## hexagonal Laves phase YOs₂
rev-vdW-DF2 results
spin magnetic moment μS on the osmium atom: 0.00 μB